BaLaNiO<sub>6</sub>P in Cm; CHGNet 0.3.0 (machine-learned potential); unit-cell volume (Z = 2): 234.4 Å³
geikielite (MgO<sub>3</sub>Ti) in R-3; PET-OMAD-S (machine-learned potential); unit-cell volume (hexagonal axes, Z = 6): 305.8 Å³
Hf2TiMoSi4 in Pmm2; GGA-PBE; unit-cell volume (Z = 1): 130.6 Å³
TiNi<sub>3</sub>Al<sub>6</sub> intermetallic in Amm2; MACE-MPA-0 (machine-learned potential); unit-cell volume (Z = 2): 273.5 Å³
GeMgS<sub>3</sub> in Pnma; MACE-MPA-0 (machine-learned potential); unit-cell volume (20 atoms): 374.0 Å³
zirconium tin oxide ZrSnO<sub>4</sub> in Pc; PET-OMat-S (machine-learned potential); unit-cell volume (12 atoms): 146.4 Å³
STe<sub>5</sub>Zn<sub>6</sub> in P31m; PET-OMAD-S (machine-learned potential); unit-cell volume: 316.2 Å³; number of formula units Z: 1
AgNiAu<sub>3</sub>Sn intermetallic in R3m; r²SCAN; unit-cell volume (hexagonal axes, Z = 3): 325.9 Å³; volume per atom: 18.11 Å³
Fe<sub>2</sub>Pt<sub>3</sub>Pd<sub>7</sub> intermetallic in C2/m; MACE-MPA-0 (machine-learned potential); unit-cell volume: 361.4 Å³; number of atoms in the cell: 24; volume per atom: 15.06 Å³
B8 BaO; rigid-ion Morse (force field); unit-cell volume (Z = 2): 83.54 Å³
cadmium oxide CdO in Fm-3m; GGA-PBE; unit-cell volume: 108.0 Å³; number of atoms in the cell: 8
rubidium mercury cadmium telluride RbHgCd<sub>2</sub>Te<sub>3</sub> in P4<sub>2</sub>/mnm; r²SCAN; unit-cell volume (28 atoms): 1042 Å³; volume per atom: 37.21 Å³